Simulation summary

Crystal	Space group	System	Functional	Remark	Result
α-Bi₂O₃	P2₁/c	N substituting for O (N_{O}), site 4e, (x, y, z) = (0.28, 0.2, 0.21), μ limit with the lowest defect E_form	r2SCAN with HSE06 band edges	-	defect formation energy ΔH_D,q (q = +3, E_F = E_V) 0.52 eV; defect formation energy ΔH_D,q (q = +2, E_F = E_V) 1.53 eV; defect formation energy ΔH_D,q (q = 0, E_F = E_V) 3.36 eV; defect formation energy ΔH_D,q (q = -1, E_F = E_V) 4.32 eV
trigonal LaMnO₆Sb	P312	temp. 300 K	r2SCAN+U	-	κ_L ∥ a (within one 100 nm grain) 6.4 W/mK; b-axis lattice thermal conductivity of a single 100 nm grain 6.4 W/mK; lattice contribution to the thermal conductivity along c within one grain of size 100 nm 5.0 W/mK
cubic CoFeMnTi(110) surface	F4̄3m	8.1 Å thin film	r2SCAN	doubtful	mean density of states in a window of roughly ±0.2 eV centred on E_F 0.708 states/eV per atom; spin polarization near the Fermi level -26.57 %; highest spin moment of any atom 3.666 μ_B
monoclinic Cl₂Cs₂I₄Np	C2/m	-	r2SCAN+U	-	d_NN(Np–Cl) 2.58 Å; d_NN(Np–I) 3.02 Å; d_NN(Cs–Cl) 3.61 Å
hexagonal Sb2Te	P-3m1	(01-11) surface	r2SCAN+rVV10	-	E_vac − E_F 4.28 eV
Mg3Rh2Cu	P4/mmm	-	r2SCAN	-	11 component of the elastic stiffness tensor in Voigt notation 156 GPa; 12 component of the elastic stiffness tensor in Voigt notation 91.7 GPa; 13 component of the elastic stiffness tensor in Voigt notation 74.9 GPa; 33 component of the elastic stiffness tensor in Voigt notation 172 GPa; 44 component of the elastic stiffness tensor in Voigt notation 64.9 GPa; 66 component of the elastic stiffness tensor in Voigt notation 84.8 GPa
hexagonal B₂Ni₁₃Y₃	P6/mmm	neutral vacancy on the Ni sublattice (V_{Ni}), Wyckoff site 4h, x = 1/3, y = 2/3, z = 0.32, Ni-rich growth	r2SCAN	-	unrelaxed defect formation energy 1.28 eV; net magnetic moment change Δμ 0.4 μ_B
4H SiC(11-20) on C2/c BiO2(100)	-	-	r2SCAN+rVV10 with HSE06 band edges	-	valence band offset of SiC with respect to BiO₂ 0.06 eV; conduction band offset of SiC with respect to BiO₂ 0.89 eV
matlockite-type BrFPb	-	-	r2SCAN	-	shear modulus μ 17.1 GPa; Young's modulus E 44.7 GPa; Poisson coefficient 0.31; crystal density 7.52 g/cc; bulk modulus of elasticity 32.8 GPa; universal anisotropy index A^U 1.9
monoclinic PtSe₈Sn₂Ti	P2/m	fixed ZrSn₂PtSe₈ cell	PBE0	-	calculated direct gap E_g,dir 1.349 eV
monoclinic Mn₂O₇Sr₄	P2₁/c	-	r2SCAN+U	-	shear modulus μ 63.9 GPa; Young's modulus E 160 GPa; Poisson coefficient 0.25; crystal density 5.16 g/cc; bulk modulus of elasticity 105 GPa; universal anisotropy index A^U 0.11
rhombohedral F₃N	R3̄	-	a learned potential, harmonic, on a structure that the potential relaxed and DFT didn't	-	MLIP-predicted lowest ω_opt(Γ) (< 0 if imaginary) -35 cm-1; MLIP highest zone-center phonon frequency without the non-analytical correction 1055 cm-1; lowest cell-doubling zone-boundary phonon frequency (MLIP, imaginary modes shown as negative) -36 cm-1; most negative phonon frequency (MLIP, 0 if no imaginary modes) -36 cm-1; maximum phonon frequency (machine-learning potential) 1062 cm-1
cubic AuInZr	F4̄3m	temp. 600 K	r2SCAN	-	frequency at which the normalised accumulated lattice thermal conductivity reaches 50% 53 cm-1; frequency at which the normalised accumulated lattice thermal conductivity reaches 90% 125 cm-1
SrCaSi(100)/TiO₂(101) (I4₁/amd) stack	-	-	r2SCAN+rVV10	-	ideal work of separation 1.44 J m⁻²; shortest nearest-neighbour distance across the interface 2.18 Å; interfacial dipole energy -2.75 eV
monoclinic ordered AgTe₁.₅S₀.₅	Cc	-	r2SCAN+rVV10	-	bulk modulus K 22 GPa
monoclinic Cu₂MgS₂Se₂Si	C2	-	r2SCAN	-	highest principal lattice thermal conductivity (LTC) at room temperature from an r2SCAN phonon BTE calculation 4.91 W/mK; mean κ_lat at room temperature with no phonon–isotope scattering (r2SCAN phonon BTE) 4.54 W/mK; 4ph scattering rate Γ_4ph normalised by the total rate for heat-carrying modes at room temperature (BTE with r2SCAN force constants) 12.3 %; mean free path above which phonons carry half of the heat at room temperature (Boltzmann transport, r²SCAN) 132.3 nm; κ_L along a at room temperature (BTE, r2SCAN) 4.52 W/mK; κ_lat,b (300 K, BTE, r2SCAN) 4.52 W/mK
triclinic BrCl₆Rb₂Sb	P1̄	-	r2SCAN+rVV10	-	splitting of the top two valence bands 0.29 eV
rhombohedral Pb₂PoS	R3̄m	-	r2SCAN+rVV10	-	average Bader volume of Pb 26.7 Å^3; average Bader volume of Po 41.5 Å^3; average Bader volume of S 28.8 Å^3
glassy Ge–Se–S (6 at.% Ge, 37 at.% Se and 57 at.% S)	-	-	r2SCAN+rVV10	a learned potential made the glass; its conductivities tend to be high	minimum thermal conductivity κ_min at room temperature from the Cahill model 0.26 W/mK; glass-limit thermal conductivity from Cahill's formula for T ≫ Θ_D 0.26 W/mK; longitudinal sound speed c_L 2.17 km s⁻¹; v_T 1.13 km s⁻¹
Li2InAlS2Se2	C2	-	PBEsol	-	frequency of the lowest Γ-point optical mode (negative values denote imaginary frequencies) 75.16 cm-1; average ε_∞ 5.235; mean long-wavelength refractive index 2.288
orthorhombic Ag₂PSe₄	Cmcm	-	r2SCAN	-	interband ε_2 at 0.5 eV 12; interband ε_2 at 0.75 eV 4.5; interband ε_2 at 1 eV 2.1; interband ε_2 at 1.25 eV 1.5; interband ε_2 at 1.5 eV 1.0; interband ε_2 at 2 eV 0.98
tetragonal Cu₂Pd₃W	P4/mmm	-	PET-OMAD-S (machine-learned potential)	without LO-TO splitting	top zone-centre optical mode 234 cm-1
monoclinic Pd₄Sb₄Ti₃	Pm	-	r2SCAN	-	density of states at the Fermi level 0.27 per eV per atom
Ce3Si3N	Cmcm	-	r2SCAN	-	formation energy from the elements -0.87 eV atom⁻¹